Computed values

Formula  Space group  Theory  Cell volume (12 atoms) [Å³]
InGa2N3  Immm  GGA-PBE  131.1